crystal, symmetry, method, unit cell volume [Å³], number of atoms in the cell
Al4PAs3, Cm, DFT (PBEsol), 356.3, 16